compound, symmetry, system, theory, wavenumber below which vibrational modes carry 50% of the heat current [cm^-1], wavenumber below which vibrational modes carry 90% of the heat current [cm^-1]
triclinic ordered CuIn₀.₅Al₀.₅SeS, P1, at 300 K, r²SCAN, 31, 54
AgPdInO4, Imma, at 600 K, r²SCAN, 63, 309
triclinic Cu₂O₄W, P1̄, at 300 K, r²SCAN, 36, 227
monoclinic As₃NSn₂Zn₂, C2, at 600 K, r²SCAN, 41, 94